## MgAg4Zn2 intermetallic (I4/mmm)
r²SCAN results
interband part of Im ε(ω) at a photon energy of 3 eV: 3.8
interband part of Im ε(ω) at a photon energy of 5 eV: 2.4

## LaCoNi2 (R-3m)
r²SCAN results
interband part of Im ε(ω) at a photon energy of 3 eV: 14
interband part of Im ε(ω) at a photon energy of 5 eV: 5.6

## Hf5In4Al intermetallic (P4/mmm)
r²SCAN results
interband part of Im ε(ω) at a photon energy of 0.5 eV: 63
interband part of Im ε(ω) at a photon energy of 0.75 eV: 23
interband part of Im ε(ω) at a photon energy of 1 eV: 15
interband part of Im ε(ω) at a photon energy of 1.25 eV: 16
interband part of Im ε(ω) at a photon energy of 1.5 eV: 20
interband part of Im ε(ω) at a photon energy of 2 eV: 17

## lanthanum indium germanide La2In5Ge (Pbam)
r²SCAN results
interband part of Im ε(ω) at a photon energy of 0.5 eV: 115
interband part of Im ε(ω) at a photon energy of 0.75 eV: 52
interband part of Im ε(ω) at a photon energy of 1 eV: 40
interband part of Im ε(ω) at a photon energy of 1.25 eV: 38
interband part of Im ε(ω) at a photon energy of 1.5 eV: 33
interband part of Im ε(ω) at a photon energy of 2 eV: 20

## lanthanum palladium gold antimonide La2Pd3AuSb4 (P-4m2)
r²SCAN results
interband part of Im ε(ω) at a photon energy of 0.5 eV: 62
interband part of Im ε(ω) at a photon energy of 0.75 eV: 46
interband part of Im ε(ω) at a photon energy of 1 eV: 26
interband part of Im ε(ω) at a photon energy of 1.25 eV: 18
interband part of Im ε(ω) at a photon energy of 1.5 eV: 17
interband part of Im ε(ω) at a photon energy of 2 eV: 19

## Y2OsB6 (Pbam)
r²SCAN results
interband part of Im ε(ω) at a photon energy of 3 eV: 15
interband part of Im ε(ω) at a photon energy of 5 eV: 11

## Ag5ZnGa4 (C2/m)
r²SCAN results
interband part of Im ε(ω) at a photon energy of 3 eV: 9.1
interband part of Im ε(ω) at a photon energy of 5 eV: 3.4

## Nb4WSi3 (I4/mcm)
r²SCAN results
interband part of Im ε(ω) at a photon energy of 3 eV: 18
interband part of Im ε(ω) at a photon energy of 5 eV: 12

## La2YAlO (P4/mmm)
r²SCAN results
interband part of Im ε(ω) at a photon energy of 3 eV: 8.9
interband part of Im ε(ω) at a photon energy of 5 eV: 5.5

## iron boride FeB (Cmcm)
r²SCAN results
interband part of Im ε(ω) at a photon energy of 0.5 eV: 41
interband part of Im ε(ω) at a photon energy of 0.75 eV: 33
interband part of Im ε(ω) at a photon energy of 1 eV: 24
interband part of Im ε(ω) at a photon energy of 1.25 eV: 21
interband part of Im ε(ω) at a photon energy of 1.5 eV: 18
interband part of Im ε(ω) at a photon energy of 2 eV: 16

## Sc4SbN3 (P6_3/mmc)
r²SCAN results
interband part of Im ε(ω) at a photon energy of 3 eV: 3.6
interband part of Im ε(ω) at a photon energy of 5 eV: 7.3

## PdPt2B (Imma)
r²SCAN results
interband part of Im ε(ω) at a photon energy of 3 eV: 13
interband part of Im ε(ω) at a photon energy of 5 eV: 8.0

## CaAuIn3 intermetallic (P2_1/m)
r²SCAN results
interband part of Im ε(ω) at a photon energy of 3 eV: 13
interband part of Im ε(ω) at a photon energy of 5 eV: 3.2

## strontium rhodium germanide Sr2Rh2Ge (Fdd2)
r²SCAN results
interband part of Im ε(ω) at a photon energy of 0.5 eV: 44
interband part of Im ε(ω) at a photon energy of 0.75 eV: 36
interband part of Im ε(ω) at a photon energy of 1 eV: 23
interband part of Im ε(ω) at a photon energy of 1.25 eV: 16
interband part of Im ε(ω) at a photon energy of 1.5 eV: 16
interband part of Im ε(ω) at a photon energy of 2 eV: 14

## platinum copper boride Pt9Cu3B5 (P-62m)
r²SCAN results
interband part of Im ε(ω) at a photon energy of 0.5 eV: 39
interband part of Im ε(ω) at a photon energy of 0.75 eV: 46
interband part of Im ε(ω) at a photon energy of 1 eV: 49
interband part of Im ε(ω) at a photon energy of 1.25 eV: 50
interband part of Im ε(ω) at a photon energy of 1.5 eV: 29
interband part of Im ε(ω) at a photon energy of 2 eV: 20

## vanadium gallium arsenide V12GaAs3 (Pmmm)
r²SCAN results
interband part of Im ε(ω) at a photon energy of 0.5 eV: 71
interband part of Im ε(ω) at a photon energy of 0.75 eV: 50
interband part of Im ε(ω) at a photon energy of 1 eV: 41
interband part of Im ε(ω) at a photon energy of 1.25 eV: 45
interband part of Im ε(ω) at a photon energy of 1.5 eV: 40
interband part of Im ε(ω) at a photon energy of 2 eV: 36

## CuGe3P4 (Pmn2_1)
r²SCAN results
interband part of Im ε(ω) at a photon energy of 3 eV: 13
interband part of Im ε(ω) at a photon energy of 5 eV: 14

## Ca2PdZn4Si3 (P-4m2)
r²SCAN results
interband part of Im ε(ω) at a photon energy of 3 eV: 19
interband part of Im ε(ω) at a photon energy of 5 eV: 8.5

## La2Ir2Cu intermetallic (Immm)
r²SCAN results
interband part of Im ε(ω) at a photon energy of 0.5 eV: 29
interband part of Im ε(ω) at a photon energy of 0.75 eV: 40
interband part of Im ε(ω) at a photon energy of 1 eV: 29
interband part of Im ε(ω) at a photon energy of 1.25 eV: 21
interband part of Im ε(ω) at a photon energy of 1.5 eV: 18
interband part of Im ε(ω) at a photon energy of 2 eV: 19

## rubidium potassium gold telluride RbKAu2Te2 (P-3m1)
r2SCAN+rVV10 results
interband part of Im ε(ω) at a photon energy of 3 eV: 4.2
interband part of Im ε(ω) at a photon energy of 5 eV: 4.6

## Pd4Au3Pb intermetallic (I4/mmm)
r²SCAN results
interband part of Im ε(ω) at a photon energy of 3 eV: 9.8
interband part of Im ε(ω) at a photon energy of 5 eV: 6.4

## ZrTiMoRh intermetallic (P4mm)
r²SCAN results
interband part of Im ε(ω) at a photon energy of 0.5 eV: 80
interband part of Im ε(ω) at a photon energy of 0.75 eV: 68
interband part of Im ε(ω) at a photon energy of 1 eV: 53
interband part of Im ε(ω) at a photon energy of 1.25 eV: 38
interband part of Im ε(ω) at a photon energy of 1.5 eV: 32
interband part of Im ε(ω) at a photon energy of 2 eV: 27

## scandium iridium silicide ScIr2Si2 (P4/nmm)
r²SCAN results
interband part of Im ε(ω) at a photon energy of 3 eV: 15
interband part of Im ε(ω) at a photon energy of 5 eV: 8.4

## Zr4IrZn3 (Pmmm)
r²SCAN results
interband part of Im ε(ω) at a photon energy of 0.5 eV: 33
interband part of Im ε(ω) at a photon energy of 0.75 eV: 44
interband part of Im ε(ω) at a photon energy of 1 eV: 42
interband part of Im ε(ω) at a photon energy of 1.25 eV: 34
interband part of Im ε(ω) at a photon energy of 1.5 eV: 30
interband part of Im ε(ω) at a photon energy of 2 eV: 25

## CaYPt2In4 intermetallic (Amm2)
r²SCAN results
interband part of Im ε(ω) at a photon energy of 0.5 eV: 45
interband part of Im ε(ω) at a photon energy of 0.75 eV: 30
interband part of Im ε(ω) at a photon energy of 1 eV: 27
interband part of Im ε(ω) at a photon energy of 1.25 eV: 22
interband part of Im ε(ω) at a photon energy of 1.5 eV: 22
interband part of Im ε(ω) at a photon energy of 2 eV: 21

## NdIr3 intermetallic (R-3m)
r²SCAN results
interband part of Im ε(ω) at a photon energy of 0.5 eV: 103
interband part of Im ε(ω) at a photon energy of 0.75 eV: 64
interband part of Im ε(ω) at a photon energy of 1 eV: 52
interband part of Im ε(ω) at a photon energy of 1.25 eV: 48
interband part of Im ε(ω) at a photon energy of 1.5 eV: 45
interband part of Im ε(ω) at a photon energy of 2 eV: 29

## Y4RhIr2 intermetallic (R-3m)
r²SCAN results
interband part of Im ε(ω) at a photon energy of 0.5 eV: 31
interband part of Im ε(ω) at a photon energy of 0.75 eV: 35
interband part of Im ε(ω) at a photon energy of 1 eV: 36
interband part of Im ε(ω) at a photon energy of 1.25 eV: 27
interband part of Im ε(ω) at a photon energy of 1.5 eV: 24
interband part of Im ε(ω) at a photon energy of 2 eV: 17

## Ca4CuZn intermetallic (P4/mmm)
r²SCAN results
interband part of Im ε(ω) at a photon energy of 3 eV: 3.7
interband part of Im ε(ω) at a photon energy of 5 eV: 3.4

## Ca2MgIr3Ga4 intermetallic (P-4m2)
r²SCAN results
interband part of Im ε(ω) at a photon energy of 3 eV: 10
interband part of Im ε(ω) at a photon energy of 5 eV: 4.5

## Pd3Au3Al intermetallic (Cmmm)
r²SCAN results
interband part of Im ε(ω) at a photon energy of 3 eV: 9.7
interband part of Im ε(ω) at a photon energy of 5 eV: 5.7

## MgPt2Zn5 intermetallic (Immm)
r²SCAN results
interband part of Im ε(ω) at a photon energy of 0.5 eV: 72
interband part of Im ε(ω) at a photon energy of 0.75 eV: 61
interband part of Im ε(ω) at a photon energy of 1 eV: 34
interband part of Im ε(ω) at a photon energy of 1.25 eV: 27
interband part of Im ε(ω) at a photon energy of 1.5 eV: 23
interband part of Im ε(ω) at a photon energy of 2 eV: 14

## Ti3ZrAs2P2 (P3m1)
r²SCAN results
interband part of Im ε(ω) at a photon energy of 0.5 eV: 46
interband part of Im ε(ω) at a photon energy of 0.75 eV: 40
interband part of Im ε(ω) at a photon energy of 1 eV: 34
interband part of Im ε(ω) at a photon energy of 1.25 eV: 28
interband part of Im ε(ω) at a photon energy of 1.5 eV: 24
interband part of Im ε(ω) at a photon energy of 2 eV: 20